HoPt2In intermetallic (space group #194) was studied in DFT-r2SCAN, where its unscreened Drude ħω_p equals 4.85 eV, its lowest bare plasma energy over all polarisations equals 4.30 eV, its ħω of the lowest plasmon equals 12.62 eV, its Q_LSP (−ε′/ε″) at 633 nm equals 0.28, its solar absorptivity of the opaque material equals 39 % and its fraction of daylight transmitted by a 10-nm-thick film equals 34 %.